DFT results

r2SCAN meta-GGA run on platinum silver boride (Pt3AgB) (P-6m2) finished: states at Fermi level with spin-orbit coupling = 0.32 per eV per atom
r2SCAN meta-GGA run on Sc-Pd-Pb compound ScPd6Pb (P4/mmm) finished: states at Fermi level with spin-orbit coupling = 0.32 per eV per atom
r2SCAN meta-GGA run on barium gold silicide (BaAu3Si2) (C2/m) finished: states at Fermi level with spin-orbit coupling = 0.24 per eV per atom
r2SCAN meta-GGA run on Fe4NiIr (P21/m) finished: states at Fermi level with spin-orbit coupling = 0.68 per eV per atom, cohesive energy with spin-orbit coupling = 4.95 eV/atom
r2SCAN meta-GGA run on Pd-Au-Zn compound Pd2Au5Zn5 (C2/m) finished: states at Fermi level with spin-orbit coupling = 0.27 per eV per atom
r2SCAN meta-GGA run on Sr-Ag-Au compound Sr2Ag3Au2 (C2/m) finished: states at Fermi level with spin-orbit coupling = 0.32 per eV per atom
r2SCAN meta-GGA run on Pd-Ag-Bi compound Pd6AgBi (P4/mmm) finished: states at Fermi level with spin-orbit coupling = 0.71 per eV per atom
r2SCAN meta-GGA run on Rh-Ir-Zn-In compound RhIrZnIn (F-43m) finished: states at Fermi level with spin-orbit coupling = 0.29 per eV per atom
r2SCAN meta-GGA run on Ba4GeSb (Pnma) finished: states at Fermi level with spin-orbit coupling = 0.13 per eV per atom
r2SCAN meta-GGA run on platinum telluride (PtTe) (Cmcm) finished: states at Fermi level with spin-orbit coupling = 0.40 per eV per atom
r2SCAN meta-GGA run on ZrRhCuSn (F-43m) finished: states at Fermi level with spin-orbit coupling = 0.20 per eV per atom
r2SCAN+rVV10 run on vanadium telluride (VTe4) (P4/nbm) finished: states at Fermi level with spin-orbit coupling = 0.20 per eV per atom
r2SCAN meta-GGA run on La-Ag-Au compound LaAg4Au (F-43m) finished: states at Fermi level with spin-orbit coupling = 0.37 per eV per atom
r2SCAN meta-GGA run on MnNi7Sb2As2 (I4/mmm) finished: states at Fermi level with spin-orbit coupling = 0.48 per eV per atom
r2SCAN meta-GGA run on Cu-Au compound Cu3Au8 (C2/m) finished: states at Fermi level with spin-orbit coupling = 0.30 per eV per atom
r2SCAN meta-GGA run on Rh-Pt-Cu compound Rh3Pt4Cu2 (C2/m) finished: states at Fermi level with spin-orbit coupling = 1.13 per eV per atom, cohesive energy with spin-orbit coupling = 4.97 eV/atom
r2SCAN+rVV10 run on tin selenide (Sn2Se3) (R-3m) finished: states at Fermi level with spin-orbit coupling = 0.30 per eV per atom
r2SCAN meta-GGA run on Sr4YbF10 (I4/mmm) finished: states at Fermi level with spin-orbit coupling = 0.53 per eV per atom
r2SCAN meta-GGA run on V-W-Ni compound VWNi6 (Pmm2) finished: states at Fermi level with spin-orbit coupling = 0.64 per eV per atom, cohesive energy with spin-orbit coupling = 5.10 eV/atom
r2SCAN meta-GGA run on Ta-Nb-Mn compound TaNbMn2 (Fm-3m) finished: states at Fermi level with spin-orbit coupling = 0.28 per eV per atom, cohesive energy with spin-orbit coupling = 5.14 eV/atom
r2SCAN meta-GGA run on Y-Ni-Au compound Y2NiAu3 (Pmm2) finished: states at Fermi level with spin-orbit coupling = 0.63 per eV per atom
r2SCAN meta-GGA run on calcium yttrium gold silicide (CaYAuSi3) (Fmmm) finished: states at Fermi level with spin-orbit coupling = 0.38 per eV per atom
r2SCAN meta-GGA run on La-Mg-Sn compound LaMgSn2 (I-42m) finished: states at Fermi level with spin-orbit coupling = 0.16 per eV per atom
r2SCAN meta-GGA run on yttrium iridium aluminum germanide (Y2IrAl4Ge2) (I4/mmm) finished: states at Fermi level with spin-orbit coupling = 0.21 per eV per atom